Calculated properties

Ti15Mn8Co8Ga (R3m) by r2SCAN -> net moment per formula unit 0.00 μB
NpGaGe (Cc, monoclinic) by r2SCAN (remark: the magnetic order is undecided) -> net moment per formula unit 4.02 μB
CsSi$_4$(SeH)$_3$Se$_7$ (R3, rhombohedral) by r²SCAN+rVV10 -> net moment per formula unit 0.00 μB
LiPuAg2Sb2 (P-3m1) by r2SCAN -> net moment per formula unit 0.00 μB
Pt$_2$CrTiO$_6$ (Cmmm, orthorhombic) by r²SCAN+U -> net moment per formula unit 2.01 μB
NpRh2Si2 (I4/mmm) by HSE12 (remark: other calculations of this phase find no net moment) -> net moment per formula unit 4.35 μB
HfIrCoAl (I$\bar{4}$m2, tetragonal) by r2SCAN (remark: another spin order may be lower) -> net moment per formula unit 1.0 μB
YGa3 (Pm-3m) by r2SCAN -> net moment per formula unit 0.00 μB
HgNpGeI$_6$ (P312, trigonal) by r²SCAN+rVV10 -> net moment per formula unit 0.00 μB
Ti$_3$Au$_4$ (I4/mmm, tetragonal) by PBEsol -> net moment per formula unit 0.25 μB
molybdenum tetraphosphide (C2/c, monoclinic) by r²SCAN+rVV10 -> net moment per formula unit 0.00 μB
Ag$_2$PuCl$_6$ (C2/m, monoclinic) by PBEsol+U+D4 (remark: another spin order may be lower) -> net moment per formula unit 4.00 μB
Tl$_2$AgAlF$_6$ (Fm$\bar{3}$m, cubic) by r2SCAN -> net moment per formula unit 0.00 μB
Ti2FeNiSb2 (P-4m2) by r2SCAN -> net moment per formula unit 0.00 μB
KNa$_2$LiBe$_2$F$_8$ (P$\bar{3}$m1, trigonal) by r2SCAN -> net moment per formula unit 0.00 μB
Y$_2$ZrO$_5$ (P2$_1$/c, monoclinic) by r2SCAN -> net moment per formula unit 0.00 μB
V4Mn3Co (R-3m) by r2SCAN -> net moment per formula unit 2.04 μB
Li2CaN2 (I4/mmm) by r2SCAN -> net moment per formula unit 0.00 μB
Li$_4$Ta$_5$Os$_5$Al$_2$ (I$\bar{4}$2m, tetragonal) by PBE -> net moment per formula unit 0.00 μB
NbCr$_2$SeS$_5$ (Cm, monoclinic) by rev-vdW-DF2 (remark: another spin order may be lower) -> net moment per formula unit 4.64 μB
NbFeGe (P$\bar{6}$2m, hexagonal) by r²SCAN+rVV10 -> net moment per formula unit 0.00 μB
EuSe$_3$ (P$\bar{4}$2$_1$m, tetragonal) by r²SCAN+rVV10 (remark: the magnetic order is undecided) -> net moment per formula unit 6.98 μB
antifluorite magnesium germanide (Fm$\bar{3}$m, cubic) by r2SCAN -> net moment per formula unit 0.00 μB
TaCrN$_2$ (P$\bar{6}$m2, hexagonal) by MS2 (remark: another spin order may be lower) -> net moment per formula unit 0.96 μB